First-principles data

r2SCAN+rVV10 gives Al5IrNiRu3 (space group P4mm) a volume of the conventional unit cell of 129.2 Å³ and a number of atoms in the cell of 10.

r2SCAN meta-GGA predicts that BaCoRhSb2 (space group I-4m2) has a cell volume V (10 atoms) of 241.0 Å³.

PET-MAD-S 1.6 (machine-learned potential) predicts that Au3Sn (space group Fm-3m) has a volume of the unit cell of 307.4 Å³ and a number of formula units Z of 4.

r2SCAN meta-GGA gives Li2MgThS4 (space group I-42m) a cell volume V of 316.0 Å³, a number of atoms in the cell of 16 and a volume per atom of 19.75 Å³.

rev-vdW-DF2 gives Cl6ITa (space group C2) a conventional cell volume of 487.5 Å³ and a number of atoms in the cell of 16.

PET-OMAD-S (machine-learned potential) predicts that CdSnSTe (space group P2/m) has a unit-cell volume (Z = 2) of 199.9 Å³.

r2SCAN meta-GGA predicts that LaRhAl2 (space group Cmcm) has a unit cell volume of 330.7 Å³ and a number of atoms in the cell of 16.

r2SCAN meta-GGA predicts that Ca2NaOSb (space group P4/mmm) has a unit cell volume (5 atoms) of 105.9 Å³ and a volume per atom of 21.17 Å³.